Calculated properties

## Cu5 Mg1 Y4 (P4/mmm, #123)
r2SCAN meta-GGA results
energy above hull: 69 meV/atom
cohesive energy: 3.94 eV/atom
states at Fermi level: 0.56 per eV per atom
unenhanced Sommerfeld coefficient: 13.2 mJ/(mol K²)
density: 5.86 g/cm³

## Ni1 Pd1 Te2 (P-1, #2)
r2SCAN meta-GGA results
energy above hull: 105 meV/atom
cohesive energy: 3.51 eV/atom
states at Fermi level: 0.47 per eV per atom
unenhanced Sommerfeld coefficient: 4.44 mJ/(mol K²)
density: 7.86 g/cm³
formation energy with spin-orbit coupling: -0.182 eV/atom

## Ca3 Sn4 Sr2 (P21/c, #14)
r2SCAN meta-GGA results
energy above hull: 12 meV/atom
cohesive energy: 3.31 eV/atom
states at Fermi level: 0.78 per eV per atom
unenhanced Sommerfeld coefficient: 16.65 mJ/(mol K²)
density: 4.34 g/cm³
formation energy with spin-orbit coupling: -0.772 eV/atom

## Co2 Zn5 Zr4 (P2/m, #10)
r2SCAN meta-GGA results
energy above hull: 100 meV/atom
cohesive energy: 3.84 eV/atom
states at Fermi level: 0.62 per eV per atom
unenhanced Sommerfeld coefficient: 16.1 mJ/(mol K²)
density: 7.17 g/cm³

## Eu1 Rh2 Si2 (I4/mmm, #139)
r2SCAN meta-GGA results
energy above hull: 0.0 meV/atom
cohesive energy: 5.55 eV/atom
states at Fermi level: 0.53 per eV per atom
unenhanced Sommerfeld coefficient: 6.20 mJ/(mol K²)
density: 8.05 g/cm³

## MnCrO4 (P2/c)
r2SCAN+U results
energy above hull: 46 meV/atom
states at Fermi level: 0.10 per eV per atom
unenhanced Sommerfeld coefficient: 1.32 mJ/(mol K²)
density: 5.10 g/cm³

## Br1 P1 Sr1 Yb1 (R3m, #160)
r2SCAN+rVV10 results
energy above hull: 39 meV/atom
cohesive energy: 4.09 eV/atom
states at Fermi level: 0.53 per eV per atom
unenhanced Sommerfeld coefficient: 5.00 mJ/(mol K²)
density: 5.55 g/cm³
formation energy with spin-orbit coupling: -1.774 eV/atom

## Ba4 Ga1 Zn1 (P4/mmm, #123)
r2SCAN+rVV10 results
energy above hull: 6 meV/atom
cohesive energy: 2.51 eV/atom
states at Fermi level: 0.63 per eV per atom
unenhanced Sommerfeld coefficient: 8.94 mJ/(mol K²)
density: 4.43 g/cm³

## Pt2 Rh1 Ru1 (I-4m2, #119)
r2SCAN meta-GGA results
energy above hull: 26 meV/atom
cohesive energy: 5.79 eV/atom
states at Fermi level: 1.05 per eV per atom
unenhanced Sommerfeld coefficient: 9.88 mJ/(mol K²)
density: 17.12 g/cm³
formation energy with spin-orbit coupling: -0.012 eV/atom

## Al1 Tc2 Zr3 (P4/mmm, #123)
r2SCAN meta-GGA results
energy above hull: 0.0 meV/atom
cohesive energy: 6.03 eV/atom
states at Fermi level: 0.45 per eV per atom
unenhanced Sommerfeld coefficient: 6.42 mJ/(mol K²)
density: 7.54 g/cm³

## Bi2 Hf1 (Pnnm, #58)
r2SCAN+rVV10 results
energy above hull: 13 meV/atom
cohesive energy: 4.12 eV/atom
states at Fermi level: 0.22 per eV per atom
unenhanced Sommerfeld coefficient: 1.56 mJ/(mol K²)
density: 12.48 g/cm³
formation energy with spin-orbit coupling: -0.175 eV/atom

## BaAgTe2S4 (I-42m)
r2SCAN+rVV10 results
energy above hull: 84 meV/atom
cohesive energy: 3.46 eV/atom
states at Fermi level: 0.27 per eV per atom
unenhanced Sommerfeld coefficient: 5.12 mJ/(mol K²)
density: 5.22 g/cm³
formation energy with spin-orbit coupling: -0.623 eV/atom

## Sr2Rh3Ge5 (Ibam)
r2SCAN meta-GGA results
energy above hull: 48 meV/atom
cohesive energy: 4.61 eV/atom
states at Fermi level: 0.43 per eV per atom
unenhanced Sommerfeld coefficient: 10.1 mJ/(mol K²)
density: 7.44 g/cm³

## N1 Ti1 Zr1 (Pmmn, #59)
r2SCAN meta-GGA results
energy above hull: 73 meV/atom
cohesive energy: 6.40 eV/atom
states at Fermi level: 0.61 per eV per atom
unenhanced Sommerfeld coefficient: 4.32 mJ/(mol K²)
density: 5.86 g/cm³

## Ca1 Fe1 O3 (Imma, #74)
r2SCAN+U results
energy above hull: 9 meV/atom
states at Fermi level: 0.11 per eV per atom
unenhanced Sommerfeld coefficient: 1.30 mJ/(mol K²)
density: 4.46 g/cm³

## Zr4RhAg (Cmmm)
r2SCAN meta-GGA results
energy above hull: 27 meV/atom
cohesive energy: 5.50 eV/atom
states at Fermi level: 0.49 per eV per atom
unenhanced Sommerfeld coefficient: 6.96 mJ/(mol K²)
density: 7.90 g/cm³

## Eu2SnO4 (Pbam)
r2SCAN meta-GGA results
energy above hull: 122 meV/atom
cohesive energy: 5.32 eV/atom
states at Fermi level: 0.53 per eV per atom
unenhanced Sommerfeld coefficient: 8.82 mJ/(mol K²)
density: 7.94 g/cm³
formation energy with spin-orbit coupling: -2.612 eV/atom

## Ni5 Pt1 Se8 (F-43m, #216)
r2SCAN meta-GGA results
energy above hull: 41 meV/atom
cohesive energy: 3.85 eV/atom
states at Fermi level: 0.47 per eV per atom
unenhanced Sommerfeld coefficient: 15.5 mJ/(mol K²)
density: 7.36 g/cm³
formation energy with spin-orbit coupling: -0.336 eV/atom

## Co8 Ge3 Mn4 Si1 (R-3m, #166)
r2SCAN meta-GGA results
energy above hull: 1 meV/atom
cohesive energy: 4.51 eV/atom
states at Fermi level: 0.30 per eV per atom
unenhanced Sommerfeld coefficient: 11.2 mJ/(mol K²)
density: 8.58 g/cm³

## Cu1 Sn1 Ti1 (P63/mmc, #194)
r2SCAN meta-GGA results
energy above hull: 12 meV/atom
cohesive energy: 4.18 eV/atom
states at Fermi level: 0.36 per eV per atom
unenhanced Sommerfeld coefficient: 2.52 mJ/(mol K²)
density: 7.66 g/cm³
formation energy with spin-orbit coupling: -0.233 eV/atom

## S4 Ta1 W1 (Cmm2, #35)
r2SCAN+rVV10 results
energy above hull: 17 meV/atom
cohesive energy: 5.89 eV/atom
states at Fermi level: 0.33 per eV per atom
unenhanced Sommerfeld coefficient: 4.68 mJ/(mol K²)
density: 7.20 g/cm³
formation energy with spin-orbit coupling: -1.034 eV/atom

## N2 Pt1 Rh1 Sr2 (Pmmm, #47)
r2SCAN meta-GGA results
energy above hull: 0.0 meV/atom
cohesive energy: 4.80 eV/atom
states at Fermi level: 0.30 per eV per atom
unenhanced Sommerfeld coefficient: 4.20 mJ/(mol K²)
density: 7.46 g/cm³
formation energy with spin-orbit coupling: -0.738 eV/atom

## Ag1 Cu5 Sc6 (Cmmm, #65)
r2SCAN meta-GGA results
energy above hull: 10 meV/atom
cohesive energy: 4.13 eV/atom
states at Fermi level: 0.64 per eV per atom
unenhanced Sommerfeld coefficient: 18.0 mJ/(mol K²)
density: 5.51 g/cm³

## SrLaZn2Si2 (P-3m1)
r2SCAN meta-GGA results
energy above hull: 0.0 meV/atom
cohesive energy: 3.63 eV/atom
states at Fermi level: 0.41 per eV per atom
unenhanced Sommerfeld coefficient: 5.76 mJ/(mol K²)
density: 4.93 g/cm³